Computed values

Within DFT-r2SCAN, Ta2V3Ga [R-3m] is found to have a Drude plasma energy ħΩ_p of 3.80 eV, a root mean square (RMS) electron velocity on the Fermi surface of 2.90 ×10⁵ m/s, a figure of merit ρ_0λ of 10.4 ×10⁻¹⁶ Ω m², a ħω_p,min of 3.71 eV, an ω_p,max of 3.85 eV and a ρ_0λ along the best axis of 9.92 ×10⁻¹⁶ Ω m².

Mo substituting for P in Cu3PSe4 [I-42m] (1 in 5) was studied in DFT-PBEsol, where its substitution energy equals 0.0 eV.

A (010)-oriented surface of AgCd2GaSe4 [Cm] was studied in r²SCAN+rVV10, where its surface formation energy equals 0.4 J m⁻².

TiTa2Sb [P4_2/mmc] was studied in DFT-HSE06, where its average DOS within approximately ±0.2 eV of the Fermi level equals 0.828 states/eV per atom.

BaPt2CuZn4 [R-3m] was studied in DFT-r2SCAN, where its total DOS at the Fermi energy calculated with SOC equals 0.54 per eV per atom.

Cu5Si3 [P1] (spin polarization neglected) was studied in DFT-r2SCAN, where its mass density equals 6.51 g cm⁻³, its cohesive energy per atom equals 4.09 eV per atom and its electronic density of states at the Fermi level N(E_F) equals 0.207 per eV per atom.

Within r²SCAN+rVV10, Cs3GaU3S8 [R-3m] is found to have an energy above the hull (EAH) of 99 meV atom⁻¹, a cohesive energy per atom of 4.77 eV per atom, a mass density of 5.14 g cm⁻³ and a formation enthalpy with spin-orbit coupling of -1.567 eV per atom.

Within DFT-r2SCAN, a (101)-oriented surface of SrZnAsF [P4/nmm] (terminated by Sr over ZnF) is found to have a surface relaxation Δz of the outer Sr atoms (relative to the slab center, outward positive) of -0.24 Å.

Cs3SrBiZrTe3 [P21/c] was studied in DFT-HSE06, where its calculated min. direct gap equals 1.91 eV.

Within r²SCAN+rVV10, C12H2F8N2S4 [P2_1/c] is found to have a mean Bader atomic volume of carbon of 8.5 Å3, a mean Bader atomic volume of hydrogen of 3.1 Å3, a mean Bader atomic volume of nitrogen of 12.3 Å3, a mean Bader atomic volume of sulfur of 25.0 Å3 and a mean Bader atomic volume of fluorine of 14.9 Å3.

Within DFT-r2SCAN, Zr2N [R-3m] is found to have an imaginary part of the interband dielectric function at 0.5 eV of 50, an imaginary part of the interband dielectric function at 0.75 eV of 41, an imaginary part of the interband dielectric function at 1 eV of 28, an imaginary part of the interband dielectric function at 1.25 eV of 21, an imaginary part of the interband dielectric function at 1.5 eV of 21 and an imaginary part of the interband dielectric function at 2 eV of 17.

Within HISS, NbMnAs [P-62m] (remark: not the ground state) is found to have an average DOS within approximately ±0.2 eV of the Fermi level of 0.336 states/eV per atom, a spin polarisation in the vicinity of the Fermi level of -6.03 % and a largest atomic spin magnetic moment of 3.844 μB.

Within DFT-r2SCAN, Cs2Au6Br [P-3] (wavelength: 633, thickness: 10) is found to have a color coordinate a* of 1, a yellowness (b*) of 8, a CIELAB chroma of 8, an α_sol (flat surface) of 44 %, a luminous transmittance in daylight (10 nm film) of 71 % and a hyperbolic window width ΔE of 1.68 eV.

NiZrO3 [R-3] (+0.5% equibiaxial strain in (10-10)) was studied in DFT-PBEsol, where its calculated band gap equals 1.1 eV.

the cubic ScAl3 (100)/orthorhombic AgCuS (010) interface was studied in r²SCAN+rVV10 with HSE06 band edges (remark: this method failed a lab check: a barrier's change between two metals on one substrate), where its E_c − E_F at the interface equals 0.369 eV and its E_F − E_v at the interface equals 0.760 eV.

Ba2PtCu6Ga [R-3m] was studied in DFT-r2SCAN, where its mean Bader charge on barium atoms equals 1.28 e, its mean Bader charge on platinum atoms equals -1.08 e, its mean Bader charge on copper atoms equals -0.22 e and its mean Bader charge on gallium atoms equals -0.18 e.